Calculated properties

## As2S2Se (Pnnm, no. 58)
mBEEF results
remark: doubtful: it includes the strain energy of another functional's geometry
ΔH_f: 0.0 eV/atom

## TiOCl (Pmmn)
optB88-vdW results
ΔH_f: -2.6 eV/atom
expt.: formation enthalpy -180 kcal/mol (298 K)

## CdHg3Te4 (Pmn21)
PET-OMAD-S (machine-learned potential) results
ΔH_f: -0.2 eV/atom

## Fe8Co2Ge (C2/m)
r²SCAN results
ΔH_f: -0.1 eV/atom

## Ba2MnRhO6 (Fm-3m, no. 225)
r2SCAN+U results
ΔH_f: -2.1 eV/atom

## Ba2AlBiO6 (Fm-3m, no. 225)
MACE-MPA-0 (machine-learned potential) results
ΔH_f: -2.3 eV/atom

## Ti5Ru4Al (P4/mmm, no. 123)
r²SCAN results
ΔH_f: -0.7 eV/atom

## Mg3Pd4In2 (P-3m1, no. 164)
HSE06 results
remark: doubtful: it includes the strain energy of another functional's geometry
ΔH_f: -0.8 eV/atom

## Ga4GeS4 (Pa-3, no. 205)
r²SCAN results
ΔH_f: -0.7 eV/atom

## V3Mn4Ge (Pmmm, no. 47)
r²SCAN results
ΔH_f: -0.3 eV/atom

## Li3GaP2 (Cmce, no. 64)
r²SCAN results
ΔH_f: -0.7 eV/atom

## Ca3CdF8 (Pm-3m)
r²SCAN results
ΔH_f: -3.8 eV/atom

## CuGaSeTe (I212121)
PET-OMAD-S (machine-learned potential) results
ΔH_f: -0.3 eV/atom

## TiTa2Al4 (I4/mmm)
SevenNet-0 (machine-learned potential) results
ΔH_f: -0.2 eV/atom

## Tl2Ac2Ti3O10 (I4/mmm)
r2SCAN+rVV10 results
ΔH_f: -3.1 eV/atom

## SrAu2SiTe4 (I222, no. 23)
r2SCAN+rVV10 results
ΔH_f: -0.5 eV/atom

## Ac2ZnTiO6 (P4mm, no. 99)
r²SCAN results
ΔH_f: -3.2 eV/atom

## BaPdIn3 (I4mm, no. 107)
r²SCAN results
ΔH_f: -0.6 eV/atom

## B2NP (P-4m2, no. 115)
PBEsol results
ΔH_f: -0.4 eV/atom

## Ca3Cu2 (P-3m1)
optPBE-vdW results
ΔH_f: -0.1 eV/atom

## CaLaAl3O7 (P21, no. 4)
HSE06 results
ΔH_f: -3.3 eV/atom

## In2Al3PAs4 (I-4m2, no. 119)
rVV10 results
remark: doubtful: it includes the strain energy of another functional's geometry
ΔH_f: -0.4 eV/atom

## K3Na3AsP2H3 (R3, no. 146)
PBEsol results
ΔH_f: -0.3 eV/atom

## Cd3HgZn4Te8 (R3m, no. 160)
r²SCAN results
ΔH_f: -0.5 eV/atom

## LaNdAl2O6 (Imm2, no. 44)
r²SCAN results
ΔH_f: -3.6 eV/atom

## CaMg6Y (P4/mmm, no. 123)
r2SCAN+SOC results
ΔH_f: 0.0 eV/atom

## La2IrNi (R3m, no. 160)
optB88-vdW results
remark: doubtful: it includes the strain energy of another functional's geometry
ΔH_f: -0.4 eV/atom

## Co4AsP3S4 (Cm, no. 8)
r²SCAN results
ΔH_f: -0.6 eV/atom

## C35H30BrFN4O4 (P1, no. 1)
r2SCAN+rVV10 results
ΔH_f: -0.1 eV/atom

## Y4GeBi2Se (P2/m, no. 10)
r2SCAN+rVV10 results
ΔH_f: -1.4 eV/atom

## Sc2Te (P4/nmm, no. 129)
r²SCAN results
ΔH_f: -0.9 eV/atom

## La3RhSn3Ge2 (P-62m, no. 189)
r²SCAN results
ΔH_f: -0.8 eV/atom